- IrAlMnO$_6$ (#163): r2SCAN+U total moment μ$_{tot}$ 1.00 μB per formula unit
- Ni4N (Pm-3m): LDA net magnetic moment 1.39 μB per formula unit
- Co$_3$PtFe$_2$Re$_4$ (#99): r2SCAN-L (remark: another spin order may be lower) net magnetic moment 8.66 μB/formula unit
- PbF$_2$ (#139): r2SCANh magnetic moment 0.00 μB per formula unit
- YTiO$_3$ (#156): AM05 (remark: another spin order may be lower) magnetic moment per formula unit 0.95 μB
- GaCsCl$_4$ (#88): optB86b-vdW total spin moment 0.00 μB per formula unit
- InBa$_2$BSe$_5$ (#26): r²SCAN total magnetic moment 0.00 μB/formula unit
- Os$_5$Ti$_3$Ge$_2$ (#166): r²SCAN magnetic moment 0.00 μB per formula unit
- FeRuBr6 (C2/m): PBE+U (remark: the magnetic order is undecided) total magnetic moment per formula unit 0.00 μB
- MgSO4 (Cmcm): HSE06 total magnetic moment per formula unit 0.00 μB
- MnVB$_4$ (#119): r²SCAN magnetic moment 0.00 μB per formula unit
- Ti3Nb3W2O16 (P-1): optB86b-vdW total spin moment per formula unit 0.00 μB
- BaIn2Te4 (Cccm): r²SCAN total magnetic moment 0.00 μB/formula unit
- Bi$_2$B$_3$O$_{10}$P (#1): r²SCAN net magnetic moment 0.00 μB/formula unit
- CaV3O5 (P21/m): r2SCAN+U net moment 0.00 μB/formula unit
- Fe$_8$Zr$_3$Mg (#115): r²SCAN magnetic moment 14.30 μB per formula unit
- Sn$_2$AlFe$_3$ (#191): AM05+SOC (remark: other calculations of this phase find no net moment) total magnetic moment 4.92 μB/formula unit
- RuMn (#74): PBEsol+SOC (remark: another spin order may be lower) net magnetic moment 3.27 μB per formula unit
- Ga$_3$InSe$_5$ (#1): r²SCAN total spin moment per formula unit 0.00 μB
- PdFe$_4$Ta (#216): HISS magnetic moment per formula unit 10.24 μB
- Ni$_2$YO$_6$ (#162): TPSS magnetic moment 0.97 μB/formula unit
- zircon-type VEuO$_4$: revPBE+D3 magnetic moment per formula unit 6.0 μB
- Tl2Co3O8 (R-3m): r²SCAN (remark: the magnetic order is undecided) net magnetic moment 1.00 μB/formula unit
- Al$_4$Ga$_3$SbAs$_6$ (#5): HSE06 total magnetic moment per formula unit 0.00 μB